Simulation summary

- Ca2Pt2In [C2/c, monoclinic]: r²SCAN shortest bond length from Ca to its first coordination sphere 3.024 angstrom, maximum distance from Ca to its first-shell neighbors 3.774 angstrom